Zn ZIF with Br at position 2 and Cl at 4 and 5 by r²SCAN-D4 => diameter of the largest sphere that fits in the pores 9.08 Å